Calculated properties

Q: What does r2SCAN+rVV10 give for MgPd3O6 (Cmmm)?
A: The magnetic moment is 0.00 μB/atom.

Task: estimate the r2SCAN+U+rVV10 result for Co2B6O9F3(NO3) (P3) (remark: the magnetic order is undecided).
Answer: magnetic moment 0.25 μB/atom

Q: What does LDA give for Lu2Mn3NiSn4 (C222)?
A: The magnetic moment is 0.69 μB/atom.

Task: estimate the r2SCAN result for LiPtRhO4 (P2/m).
Answer: magnetic moment 0.00 μB/atom